Computed values

At the DFT-r2SCAN level, La16Al13 (P-62m, no. 189) shows a unit cell volume (Z = 1) of 820.4 Å³.
At the DFT-r2SCAN level, Sc3AsTe2 (C2/c) shows a conventional cell volume of 572.0 Å³ and a number of atoms in the cell of 24.
According to DFT-r2SCAN, La2Ag2NiO4 (P4/mmm) has a cell volume of 139.3 Å³ and a number of atoms in the cell of 9.
At the DFT-PBEsol level, Hf2ZrC3 (P-3m1, no. 164) shows a unit cell volume (Z = 1) of 74.59 Å³.
According to SevenNet-0 (machine-learned potential), LaIrSbO (P4/nmm, no. 129) has a conventional cell volume of 168.2 Å³, a number of atoms in the cell of 8 and a volume per atom of 21.03 Å³.
According to r²SCAN-L, NbAu3 (P4/nmm) has a conventional cell volume (Z = 2) of 145.4 Å³.
According to r²SCAN+rVV10, Y2Pt2Te5 (C2/m, no. 12) has a volume of the conventional unit cell (36 atoms) of 1031 Å³.
At the DFT-PBE level, Ca2Sn (Pnma, no. 62) shows a volume of the unit cell of 384.4 Å³ and a number of formula units Z of 4.
According to DFT-PBE, MgZr3Cu4 (R-3m) has a volume of the conventional unit cell (hexagonal axes) of 409.2 Å³, a number of atoms in the cell of 24 and a volume per atom of 17.05 Å³.
At the rVV10 level, GeGa2Te4 (R3m, no. 160) shows a volume of the conventional unit cell (hexagonal axes) of 599.1 Å³ and a number of atoms in the cell of 21.
At the DFT-r2SCAN level, In4PAs3 (Pm, no. 6) shows a volume of the unit cell of 222.3 Å³, a number of formula units Z of 1 and a volume per atom of 27.79 Å³.
According to r²SCAN+rVV10, K12Cd6Te11 (Cm) has a unit cell volume of 2199 Å³ and a number of atoms in the cell of 58.
According to rVV10, CdAt2 (C2/m) has a conventional cell volume of 474.0 Å³ and a number of atoms in the cell of 12.
According to DFT (LDA), SnAs2S2Te2 (R3m) has a unit cell volume (hexagonal axes, 21 atoms) of 499.8 Å³ and a volume per atom of 23.80 Å³.
At the AM05 level, AgInSb (P4/nmm) shows a volume of the conventional unit cell of 148.1 Å³ and a number of formula units Z of 2.
According to TM, MoMnFeGa (F-43m) has a volume of the conventional unit cell of 196.8 Å³ and a number of formula units Z of 4.